orthorhombic Cs3AuGe4 (space group Pmmn); DFT-r2SCAN; C11: 30.3 GPa; C12: 9.3 GPa; C13: 9.4 GPa; C22: 24.6 GPa; C23: 8.3 GPa; C33: 70.4 GPa
orthorhombic LaMnS3 (space group Pnma); DFT-r2SCAN; La 5d PDOS at E_F (states/eV/La atom): 0.029; La 4f PDOS at E_F (states/eV/La atom): 0.009; Mn 3d PDOS at E_F (states/eV/Mn atom): 0.11; S 3p PDOS at E_F (states/eV/S atom): 0.096
hexagonal HfAu5 (space group P-62m); DFT-r2SCAN; D_calc: 18.02 g/cc; mean distance to the closest neighbouring atom: 2.857 angstrom; a: 5.015 angstrom; unit cell dimension c: 4.921 angstrom; average distance from the Hf site to its 12 nearest neighbors: 2.923 angstrom
orthorhombic K4Ag2Au2Se3S (space group Imm2); DFT-r2SCAN; K_0: 35 GPa